Computed values

formula  space group  functional  states at the Fermi level [per eV per atom]
Cu7Ag2  I4/mmm  r²SCAN  0.28
In5Ga2Sn  P-1  r²SCAN  0.41
Sc6MnIn2  P-62m  r²SCAN  0.71
Au4Ag3Pd4  Immm, #71  r²SCAN  0.36
BaSrPd  C2/m  r²SCAN+rVV10  0.39
Al8Pt6Mg  R-3, #148  r²SCAN  0.21
Rh5Y3B2  P4/mbm, #127  r²SCAN  0.35
Ir4Fe3W2  C2/m, #12  r²SCAN  0.64
Cu4Gd3Ge4  Immm, #71  r²SCAN  0.21
Pt2Ni8Ge  C2/m, #12  r²SCAN  1.00
NbTi2P  Cmcm, #63  r²SCAN  0.62
PdCu2AgAu  C2/m  r²SCAN  0.29
CuPtHfSc  F-43m, #216  r²SCAN  0.65
NiZrP2  Pnma, #62  r²SCAN  0.42
Sc3Hf4TaN8  R-3m  r²SCAN  0.26
Ni10ZrSr  Pmmm, #47  r²SCAN  0.76
Pd2Hf  Cmcm, #63  r²SCAN  0.42
AgS  P63/mmc  r²SCAN  0.31
FeMnCuTe3  P21/m, #11  r²SCAN+rVV10  0.34
Cs2BH4  P21/m, #11  r²SCAN+rVV10  0.17
AgNiSb6  C2/m, #12  r²SCAN+rVV10  0.48
Ga2NiMgLa  Imm2, #44  r²SCAN  0.56
Zn3PdMg2  R-3m, #166  r²SCAN  0.27
Au6YCa2  C2/m, #12  r²SCAN  0.37
Pd2RhCa3  Cmmm, #65  r²SCAN  0.37
Co3U2Si  P63/mmc, #194  r²SCAN  0.83
PtLa6Te5  C2/m, #12  r²SCAN+rVV10  0.47
CoTlBr4  P-1, #2  r²SCAN+U+rVV10  0.092
Ga3Ti10Sb3  P-62m, #189  r²SCAN  0.61
BiPdY4  P21/m, #11  r²SCAN  0.72
Rh9Ru2Fe  P4/mmm, #123  r²SCAN  0.98
MnZr5Sb2  I4/mcm, #140  r²SCAN  0.62